Cr1 Pt2 Rh9 (P4/mmm) by r2SCAN -> average Cr Bader charge 1.03 e, average Rh Bader charge -0.04 e, average Pt Bader charge -0.32 e
Al1 Pd6 Y1 (P4/mmm) by r2SCAN -> average Y Bader charge 1.73 e, average Pd Bader charge -0.57 e, average Al Bader charge 1.68 e
F8 Mn1 Sr1 Zn2 (I-4) by r2SCAN+U -> average Sr Bader charge 1.72 e, average Zn Bader charge 1.49 e, average Mn Bader charge 1.70 e, average F Bader charge -0.80 e
Cr2 S6 Te1 Tl2 (C2/m) by r2SCAN -> average Tl Bader charge 0.64 e, average Cr Bader charge 1.41 e, average Te Bader charge 1.30 e, average S Bader charge -0.90 e
B1 Np1 O1 P1 (Pmc2_1) by r2SCAN -> average Np Bader charge 1.57 e, average B Bader charge 1.03 e, average P Bader charge -1.08 e, average O Bader charge -1.52 e
CaRhIn2 (Cmcm) by r2SCAN -> average Ca Bader charge 1.37 e, average Rh Bader charge -1.25 e, average In Bader charge -0.06 e
Ca6 Mo1 O8 (I4/mmm) by r2SCAN+U -> average Ca Bader charge 1.54 e, average Mo Bader charge 2.24 e, average O Bader charge -1.44 e
Al2 Mg1 Pd2 Zn1 (P-3m1) by r2SCAN -> average Mg Bader charge 1.61 e, average Pd Bader charge -2.05 e, average Zn Bader charge -0.46 e, average Al Bader charge 1.47 e
As4 Sc1 Y3 (Cmmm) by r2SCAN -> average Y Bader charge 1.82 e, average Sc Bader charge 1.71 e, average As Bader charge -1.79 e
Rh2CuZn6 (C2/m) by r2SCAN -> average Rh Bader charge -0.64 e, average Cu Bader charge 0.01 e, average Zn Bader charge 0.21 e
Bi1 Co1 Zr4 (P2_1/m) by r2SCAN -> average Zr Bader charge 0.95 e, average Co Bader charge -2.23 e, average Bi Bader charge -1.57 e
Cr2 Ge1 Ni9 (P4/mmm) by r2SCAN -> average Cr Bader charge 0.85 e, average Ni Bader charge -0.21 e, average Ge Bader charge 0.20 e
Pt2InSi2 (C2/m) by r2SCAN -> average Pt Bader charge -1.21 e, average In Bader charge 0.85 e, average Si Bader charge 0.78 e
Ir1 La2 Pd3 Sn4 (P-4m2) by r2SCAN -> average La Bader charge 1.62 e, average Ir Bader charge -1.23 e, average Pd Bader charge -0.94 e, average Sn Bader charge 0.20 e
Bi2 Ce1 Cs2 Se6 (C2/m) by r2SCAN+rVV10 -> average Cs Bader charge 0.80 e, average Ce Bader charge 1.85 e, average Bi Bader charge 1.19 e, average Se Bader charge -0.97 e
Ca1 La2 Zn8 (Immm) by r2SCAN -> average Ca Bader charge 1.39 e, average La Bader charge 1.34 e, average Zn Bader charge -0.51 e
B2 Fe5 Hf2 Si1 (P4/mbm) by r2SCAN -> average Hf Bader charge 1.59 e, average Fe Bader charge -0.24 e, average Si Bader charge -0.25 e, average B Bader charge -0.86 e
Hf4 Mg2 Zr1 (Cmmm) by r2SCAN -> average Mg Bader charge 0.74 e, average Hf Bader charge -0.40 e, average Zr Bader charge 0.12 e
Ag4 Ba1 Ca2 Sr1 (R-3m) by r2SCAN -> average Ba Bader charge 1.10 e, average Sr Bader charge 1.30 e, average Ca Bader charge 1.32 e, average Ag Bader charge -1.26 e
Ca2SnAs2 (P4/mbm) by r2SCAN+rVV10 -> average Ca Bader charge 1.40 e, average Sn Bader charge 0.06 e, average As Bader charge -1.43 e
Co1 In5 (I4/mcm) by r2SCAN -> average Co Bader charge -0.37 e, average In Bader charge 0.07 e
H4 Pb1 Se1 (Cmcm) by r2SCAN+rVV10 -> average Pb Bader charge 0.90 e, average H Bader charge -0.01 e, average Se Bader charge -0.86 e
Ni1 Rh5 S8 (F-43m) by r2SCAN -> average Ni Bader charge 0.54 e, average Rh Bader charge 0.55 e, average S Bader charge -0.41 e
Mg2CuAl3 (P63/mmc) by r2SCAN -> average Mg Bader charge 1.56 e, average Cu Bader charge -2.26 e, average Al Bader charge -0.29 e